DFT results

crystal  symmetry  method  result
LuAgTe2  #113  r²SCAN+rVV10  volume of the conventional unit cell (Z = 2) 224.5 Å³
B3 zinc oxide  -  PW91  cell volume (Z = 4) 97.75 Å³; volume per atom 12.22 Å³
CuInSnO4  #26  MACE-MPA-0 (machine-learned potential)  unit cell volume 174.1 Å³; number of atoms in the cell 14
TaNbSe8  #89  GGA-PBEsol  unit cell volume 220.3 Å³; number of formula units Z 1
CaTiN2  #187  GGA-PBE  volume of the unit cell 55.46 Å³; number of formula units Z 1
Ta2FeOsAl2  #12  r²SCAN  unit cell volume 178.4 Å³; number of formula units Z 2
InBr2I  #12  LDA  unit cell volume (Z = 2) 253.7 Å³; volume per atom 31.72 Å³
SrYAuSe2S  #6  SOGGA11  volume of the unit cell (Z = 2) 313.8 Å³
ordered Si0.5Sn0.5  #119  PET-OMat-S (machine-learned potential)  unit-cell volume (4 atoms) 87.88 Å³
IrAgAuZn6  #8  GGA-PBEsol  cell volume (Z = 2) 257.3 Å³
ordered NaCl0.5Br0.5  #166  LDA  volume of the conventional unit cell (hexagonal axes) 267.2 Å³; number of atoms in the cell 12
CrMo2O6  #58  r²SCAN+U  volume of the conventional unit cell 393.5 Å³; number of atoms in the cell 36
ordered W0.5Mo0.5SSe  #6  r²SCAN+D3(BJ)  cell volume V (12 atoms) 231.3 Å³; volume per atom 19.27 Å³
SbGa2AlP4  #5  PET-OMAD-S (machine-learned potential)  unit-cell volume (Z = 2) 336.0 Å³
TaNb3As4O20  #6  SevenNet-0+D3(BJ) (machine-learned potential)  cell volume 454.8 Å³; number of formula units Z 1; volume per atom 16.24 Å³
NbMo7  #123  revTPSS  cell volume (8 atoms) 126.0 Å³; volume per atom 15.75 Å³